First-principles data

Within r2SCANh, tetragonal TlSe [I4/mcm] is found to have a Debye temperature T<sub>D</sub> of 139 K. In the lab, it shows a Debye temperature of 180 K (tetragonal).

Within r2SCAN, monoclinic CaLaC [C2/m] (remark: metallic, and in good metals electrons carry most of the heat) is found to have a Debye temperature T<sub>D</sub> of 181 K and a κ<sub>L</sub>,min of 0.38 W/(m·K).

orthorhombic Co<sub>2</sub>SiO<sub>4</sub> [Pnma] was studied in r2SCAN0, where its Debye temperature T<sub>D</sub> equals 567 K. Experimentally, it has a Debye temperature of 551 K (300 K, from elastic constants, derived from measured elastic moduli at T).

hcp Cd [P6<sub>3</sub>/mmc] was studied in r2SCANh, where its Debye temperature T<sub>D</sub> equals 218 K. In experiments on it, the Debye temperature is 209 K (calorimetric, low-temperature limit).

rock-salt NaBr [Fm-3m] was studied in r2SCAN0, where its Debye temperature T<sub>D</sub> equals 227 K. Measurements on NaBr (Fm-3m) find a Debye temperature of 225 K (cubic, single crystal).